Simulation summary

With GW (G₀W₀@r2SCAN), we obtain for Sb₂AsS₂ (space group C2/m, no. 12) a calculated band gap of 0.65 eV.
Calculations on MgCd₃S₄ (space group P3m1, no. 156) with DFT (PBEsol) yield a lowest optical phonon at the zone centre (negative if imaginary) of 34.53 cm⁻¹.
Calculations on a tin-for-bismuth substitution (SnBi) in Bi₃InMo₂O₁₂ (space group C2/c, no. 15) (4e site (0, 0.16, 0.25)) with r2SCAN with HSE06 band edges yield a unpaired electrons (charge +1) of 0.00, a unpaired electrons (charge 0) of 1 and a unpaired electrons (charge -1) of 0.00.
With r2SCAN meta-GGA, we obtain for CeAuN (space group P4/nmm, no. 129) a mean Bader charge (Ce) of 1.97 e, a mean Bader charge (Au) of -0.56 e and a mean Bader charge (N) of -1.42 e.
With r2SCAN meta-GGA, we obtain for Ge2TeSe (space group R-3m) a formation energy of -0.06 eV/atom.
With r2SCAN meta-GGA, we obtain for Co3Pd5 (space group Cmmm) a mean Bader basin volume (Co) of 11.1 Å³ and a mean Bader basin volume (Pd) of 15.3 Å³.
Calculations on yttrium sulfide fluoride (space group Pnma, no. 62) with DFT (PBEsol) yield a calculated smallest direct gap of 2.818 eV.
With r2SCAN+rVV10, we obtain for BaTb₂S₄ (space group Pnma, no. 62) an electrons per atom (filled shells, Ba 5p) of 6.0, a band centre from the valence band top (filled shells, Ba 5p) of -11.94 eV, an electrons per atom (filled shells, Tb 5d) of 1.8, an electrons per atom (filled shells, S 3p) of 4.9 and a band centre from the valence band top (filled shells, S 3p) of -1.70 eV.
With r2SCAN+U+rVV10, we obtain for Cs₆Mn₃Cl₁₄ (space group P3, no. 143) a formation energy of -1.85 eV/atom.
Calculations on CrB-type scandium monosilicide (P = 7.5 GPa) with HSE06 hybrid DFT yield a lowest optical phonon at the zone centre (negative if imaginary) of 206.3 cm⁻¹.
With r2SCAN+U, we obtain for Cs₂CuNi₃F₁₂ (space group R3̄m, no. 166) a site moments (Cu) of -1.18 μB and a site moments (Ni) of 1.50 μB.
Calculations on a neutral platinum vacancy defect (VPt) in CaPtSn (space group Pnma, no. 62) (Pt-rich) with r2SCAN meta-GGA yield a unrelaxed formation energy of 2.30 eV and a change of net moment of 0.0 μB.
With r2SCAN meta-GGA, we obtain for dysprosium iodate (space group P2₁/c, no. 14) an electron density of states mass of 2.3 m_e, an effective density of conduction states at 300 K of 8.9e+19 per cm³, a distance to the next conduction band of 0.00 eV, a hole mass of 5.7 m_e, a hole density of states mass of 4.7 m_e and an effective density of valence states at 300 K of 2.5e+20 per cm³.
Calculations on Sr₃Pd₂As₄ (space group C2/m, no. 12) with r2SCAN meta-GGA (remark: metallic, and in good metals electrons carry most of the heat) yield a bulk over shear modulus of 1.95, a longitudinal sound speed of 4.29 km/s, a transverse sound speed of 2.37 km/s, a mean sound speed of 2.64 km/s, a Debye temperature of 273 K and a minimum lattice thermal conductivity of 0.61 W/(m K).
With r2SCAN with HSE06 band edges, we obtain for Gd₃Si₅ on a Si(110) substrate, with interfacial As (remark: this method failed its lab check; 4f levels left out) an electron barrier of 0.25 eV and a hole barrier of 0.87 eV.
Calculations on W₂PtAl₃ (space group R3̄m, no. 166) (cell parameters taken from Ta₂PtAl₃) with HSE06 hybrid DFT yield a calculated band gap of 0.00 eV.